First-principles data

| compound | symmetry | system | theory | remark | cleavage energy [J/m2] |
|---|---|---|---|---|---|
| BiSb2GaSe6 | Cm, No. 8 | 2D sheet, 2 layers | rVV10 | - | 0.41 |
| HfTiS2Se2 | Pm | sheet, 1 layer | HSE06+D3 | - | 0.23 |
| WSnS2Te2 | Cm, No. 8 | 2D sheet, 2 layers | r2SCAN+rVV10 | - | 0.41 |
| Zr2TaSe5Te | Cm, No. 8 | 2D sheet, 1 layer | r2SCAN+D3(BJ) | - | 0.38 |
| TeSe2 | C2 | sheet, 2 layers | r2SCAN+D3(BJ) | - | 0.38 |
| MoSSe | Pmma, No. 51 | 2D sheet, 2 layers | PET-OMat-S+D3(BJ) (machine-learned potential) | - | 0.55 |
| CaPb2O2Cl2 | C2/m | sheet, 2 layers | rVV10 | - | 0.42 |
| AlPS4 | C2/m, No. 12 | 2D sheet, 2 layers | rVV10 | - | 0.35 |
| Zr3TiSe8 | R-3m | sheet, 1 layer | rev-vdW-DF2 | - | 0.31 |
| HfZrSSe3 | Cm, No. 8 | 2D sheet, 1 layer | rVV10 | - | 0.38 |
| TiAsS4 | P2/m, No. 10 | 2D sheet, 1 layer | r2SCAN+D3(BJ) | - | 0.35 |
| Ca2FeO3Br | P4/nmm, No. 129 | 2D sheet, 2 layers | r2SCAN+rVV10 | not the ground state | 0.30 |
| AsP | P3m1, No. 156 | 2D sheet, 1 layer | r2SCAN+D3(BJ) | - | 0.30 |
| hexagonal BN | - | 2D sheet, 3 layers | rev-vdW-DF2 | - | 0.38 |
| Hf3ZrSe6Te2 | Cm, No. 8 | 2D sheet, 1 layer | r2SCAN+D3(BJ) | - | 0.33 |
| CdAt2 | R-3m, No. 166 | 2D sheet, 2 layers | rVV10 | - | 0.30 |